Calculated properties

According to DFT-PBEsol, Pd2GeSi (space group P21) has a cell volume V of 119.0 Å³, a number of formula units Z of 2 and a volume per atom of 14.88 Å³. At the DFT-r2SCAN level, W3Cu (space group Pm-3m, No. 221) shows a cell volume V (Z = 1) of 59.25 Å³ and a volume per atom of 14.81 Å³.